We ran DFT (PBEsol) on RuTi (P4/nmm) and found that its conventional cell volume (4 atoms) is 58.03 Å³.

When Ga2SrIBr5 (P2_12_12_1) is calculated with r2SCAN+rVV10, the unit cell volume is 1170 Å³ and the number of formula units Z is 4.